Simulation summary

We ran r2SCANh on GdInO3 [P63cm] and found that its volume of the unit cell (30 atoms) is 429.6 Å³ and its volume per atom is 14.32 Å³. When silver gallium ditelluride (AgGaTe2) [Ama2] is calculated with DFT-PBEsol, the volume of the unit cell is 961.0 Å³ and the number of atoms in the cell is 32. We ran DFT-r2SCAN on Cd2GeSiAs4 [I-4] and found that its volume of the unit cell is 393.6 Å³, its number of formula units Z is 2 and its volume per atom is 24.60 Å³. We ran DFT-r2SCAN on L12 SnPd3 and found that its volume of the unit cell is 64.08 Å³ and its number of atoms in the cell is 4. We ran DFT-HSE06 on Ru5Nb [Cmmm] and found that its volume of the unit cell (Z = 2) is 168.2 Å³. We ran MACE-MPA-0 (machine-learned potential) on GaIrRuV [F-43m] and found that its volume of the unit cell is 219.7 Å³ and its number of atoms in the cell is 16. When InSbO3 [R3m] is calculated with LAK, the volume of the unit cell (hexagonal axes) is 243.3 Å³ and the number of formula units Z is 3. When Ga3Nb3Ti3Zr2Hf [Cmm2] is calculated with PET-OMAD-S (machine-learned potential), the volume of the unit cell is 419.9 Å³ and the number of formula units Z is 2. We ran r2SCAN+U on NiMnC2O6 [R-3] and found that its volume of the unit cell (hexagonal axes) is 289.8 Å³ and its number of formula units Z is 3. We ran DFT-r2SCAN on CaSrNI [P63mc] and found that its volume of the unit cell (Z = 2) is 199.5 Å³. We ran MACE-MPA-0+D3(BJ) (machine-learned potential) on carbon dioxide (CO2) [Pbcn] and found that its volume of the unit cell (12 atoms) is 209.9 Å³. When La4Zn3 [R-3] is calculated with DFT-r2SCAN, the volume of the unit cell (hexagonal axes, 42 atoms) is 1148 Å³. We ran optB88-vdW on AuHf4N2S [P-6m2] and found that its volume of the unit cell is 121.3 Å³, its number of atoms in the cell is 8 and its volume per atom is 15.16 Å³. We ran rev-vdW-DF2 on CrNbS4 [P-6m2] (remark: doubtful) and found that its volume of the unit cell (Z = 1) is 107.2 Å³. When Ir3Ti2Sc2 [R-3m] is calculated with DFT-PBEsol, the volume of the unit cell (hexagonal axes) is 359.3 Å³, the number of formula units Z is 3 and the volume per atom is 17.11 Å³. We ran PET-MAD-S 1.6+D3(BJ) (machine-learned potential) on AlInPAs [Pmm2] and found that its volume of the unit cell is 95.48 Å³ and its number of formula units Z is 1.